First-principles data

compound & symmetry & functional & remark & result \\
\hline
InAlPSb & No. 160 & PBEsol & - & cell volume (hexagonal axes) 650.4 Å³; number of formula units Z 6 \\
Fe7Pd & No. 166 & EAM (force field) & - & unit cell volume (hexagonal axes) 288.7 Å³; number of formula units Z 3 \\
Ti3TaAl2N2 & No. 187 & r2SCAN & - & cell volume V 212.6 Å³; number of atoms in the cell 16; volume per atom 13.29 Å³ \\
CaRh2Zn3 & No. 191 & r2SCAN & - & unit cell volume (Z = 3) 304.2 Å³ \\
VPtNi & No. 47 & MACE-MPA-0 (machine-learned potential) & - & volume of the unit cell 79.11 Å³; number of formula units Z 2 \\
Ba2ZrTiO6 & No. 25 & PBEsol+U & - & unit cell volume 138.3 Å³; number of formula units Z 1 \\
Ra2PdTeO6 & No. 225 & r2SCAN & - & unit cell volume (40 atoms) 592.0 Å³ \\
Zn2In2O5 & R3m & HSE06 & - & unit cell volume (hexagonal axes, 27 atoms) 348.6 Å³ \\
Cu2Cd2PSb & No. 160 & PET-OMat-S (machine-learned potential) & - & conventional cell volume (hexagonal axes) 389.0 Å³; number of formula units Z 3 \\
MgZnSc4O8 & F-43m & rigid-ion Morse (force field) & - & unit-cell volume (56 atoms) 667.8 Å³ \\
HfNbTa2Ge2 & Cmcm & PBEsol & - & unit cell volume (Z = 4) 417.9 Å³ \\
ScPd2 & Fddd & r2SCAN & - & cell volume V 397.7 Å³; number of formula units Z 8 \\
ScPdCoGa & No. 216 & SevenNet-0 (machine-learned potential) & not the ground state & conventional cell volume (16 atoms) 240.6 Å³ \\
spinel CdIn2O4 & No. 227 & r2SCAN & - & volume of the conventional unit cell (Z = 8) 778.4 Å³ \\
In4Se3S3 & No. 8 & HSE06+D3(BJ) & - & unit-cell volume 466.4 Å³; number of formula units Z 2; volume per atom 23.32 Å³ \\
In2TeO5 & No. 2 & r2SCAN+rVV10 & - & cell volume 216.3 Å³; number of formula units Z 2; volume per atom 13.52 Å³ \\